When chromium antimony triselenide (No. 62) is calculated with r2SCAN+rVV10, the volume of the unit cell is 470.0 Å³ and the number of formula units Z is 4.
We ran r2SCAN+rVV10 on In7As5Te3 (No. 9) and found that its volume of the unit cell (Z = 4) is 1837 Å³.